DFT results

Calculations on alpha-CTa₂ (space group P3̄m1) with r²SCAN yield a volume of the conventional unit cell of 41.53 Å³ and a number of formula units Z of 1.